the Zn2CdS3(100) surface (Imm2) (5.8 Å film) was studied in rev-vdW-DF2, where its surface electron affinity χ equals 4.1 eV.
the KCl2(010) surface (C2/m) (4.3 Å film) was studied in hybrid DFT (HSE06), where its surface electron affinity χ equals 2.9 eV.
Within hybrid DFT (HSE06), the AgAs2F12(100) surface (P-1) (outermost layer F, subsurface 2 F, from the bulk band edges) is found to have a surface electron affinity χ of 8.6 eV.
the Al2BiS4(100) surface (P4/nnc) (outermost layer 2 S, subsurface BiAl2, from the bulk band edges) was studied in hybrid DFT (HSE06), where its surface electron affinity χ equals 3.8 eV.
Within DFT (r2SCAN), a slab cut parallel to the (100) plane of BiCdBaF (about 9 Å thick (on the ordered crystal's own axes), with As for the outermost Bi) is found to have an electron affinity χ of 1.9 eV.
The (100) surface of double perovskite Ba2ScNbO6 (Fm-3m) (ending in ScNbO4 over Ba2O2, from the bulk band edges) was studied in hybrid DFT (HSE06), where its surface electron affinity χ equals 2.6 eV.
the Zn2CdMgTe4(001) surface (I-42m) (outermost layer half a plane of Zn, subsurface 2 Te, from the bulk band edges) was studied in r²SCAN+rVV10, where its surface electron affinity χ equals 3.6 eV.
the TmSeO3Cl(001) surface (Pnma) (outermost layer Cl, subsurface O, from the bulk band edges) was studied in DFT (r2SCAN) (remark: 4f levels left out), where its surface electron affinity χ equals 2.9 eV.
Within DFT (r2SCAN), the (11-1) surface of Pb3(PO4)2 (C2/c) (ending in O over PbO3, from the bulk band edges) is found to have a surface electron affinity χ of 3.1 eV.
Within hybrid DFT (HSE06), the Ga2CaS4(010) surface (Fddd) (outermost layer S, subsurface 2 Ca, from the bulk band edges) is found to have a surface electron affinity χ of 2.3 eV.
the α-CoC2O4·2H2O(20-1) surface (outermost layer 2 H, subsurface O and CoC2O4, from the bulk band edges) was studied in r²SCAN+U+rVV10, where its surface electron affinity χ equals 1.9 eV.
Within DFT (PBEsol), a slab cut parallel to the (101) plane of PtTe (about 14 Å thick, with S for the outermost Te) is found to have an electron affinity χ of 5.3 eV.